{"formula": "LiCuMnGeO4", "sg": "I-4", "case": "start: HSE06", "xc": "spin-polarised G₀W₀@HSE06", "margin from the conduction edge up to the lowest empty d level by G0W0 from HSE06 [eV]": 3.41}